Ba₂Cu₂US₅ (space group C2/m) by DFT (r2SCAN) -> unit-cell volume (20 atoms) 469.2 Å³
InGaP₂ (space group Amm2) by DFT (PBE) -> unit-cell volume 752.9 Å³, number of formula units Z 8
chromium niobate (space group I4₁md) by r²SCAN+U -> unit-cell volume (24 atoms) 261.6 Å³, volume per atom 10.90 Å³
CsBaVF6 (space group Imma) by r²SCAN+U -> unit-cell volume 685.1 Å³, number of atoms in the cell 36, volume per atom 19.03 Å³
SnPbI₄ (space group P2/m) by rev-vdW-DF2 -> unit-cell volume (6 atoms) 251.3 Å³
Ga₅Ge₂Bi (space group Pm) by DFT (r2SCAN) -> unit-cell volume 371.7 Å³, number of atoms in the cell 16, volume per atom 23.23 Å³
ThTe₂I₂ (space group C2/m) by r²SCAN+D3(BJ) -> unit-cell volume (Z = 4) 808.6 Å³
TiCo₂ (space group I4₁/amd) by DFT (PBEsol) -> unit-cell volume 274.8 Å³, number of formula units Z 8, volume per atom 11.45 Å³
PdCu₂Au₄ (space group P4/mmm) by DFT (r2SCAN) -> unit-cell volume 114.8 Å³, number of atoms in the cell 7, volume per atom 16.41 Å³
ZrTiNiSi3 (space group Amm2) by PET-OMat-S (machine-learned potential) -> unit-cell volume 181.8 Å³, number of formula units Z 2
ZrHf2Ru (space group P4mm) by optPBE-vdW -> unit-cell volume 79.61 Å³, number of formula units Z 1, volume per atom 19.90 Å³
TaNb₂SiGe (space group Pmc2₁) by PET-MAD-S 1.6 (machine-learned potential) -> unit-cell volume (20 atoms) 323.1 Å³, volume per atom 16.16 Å³
AgCuIn₄ (space group P4/mmm) by MACE-MPA-0 (machine-learned potential) -> unit-cell volume (Z = 1) 141.6 Å³, volume per atom 23.59 Å³
ScZrTiB₆ (space group P6mm) by DFT (r2SCAN) -> unit-cell volume 86.40 Å³, number of formula units Z 1
ReMoO₆ (space group P4/mmm) by DFT (PBEsol) -> unit-cell volume (8 atoms) 107.8 Å³, volume per atom 13.48 Å³
YZn2Ge2 (space group Cmcm) by r²SCAN+SOC -> unit-cell volume 367.3 Å³, number of formula units Z 4
Na₅Ag₃Se₄ (space group P4̄3m) by DFT (r2SCAN) -> unit-cell volume 282.1 Å³, number of formula units Z 1
zinc germanium nitride (space group P2₁/c) by PET-OMat-S (machine-learned potential) -> unit-cell volume (16 atoms) 198.2 Å³
Ru₃Si (space group P4/mmm) by DFT (r2SCAN) -> unit-cell volume (4 atoms) 51.96 Å³
Cs5NiO2(O2)2 (space group P1) by r²SCAN+U -> unit-cell volume 597.8 Å³, number of atoms in the cell 24
InGa₂AlAs₄ (space group Pmm2) by PET-MAD-S 1.6 (machine-learned potential) -> unit-cell volume 193.4 Å³, number of formula units Z 1
Co₆Ga₅Al (space group Cmmm) by DFT (r2SCAN) -> unit-cell volume 275.0 Å³, number of formula units Z 2, volume per atom 11.46 Å³
Ta2V3CN4 (space group P3m1) by DFT (PBE) -> unit-cell volume 97.65 Å³, number of formula units Z 1
cubic yttria by DFT (PBE) -> unit-cell volume 1211 Å³, number of formula units Z 16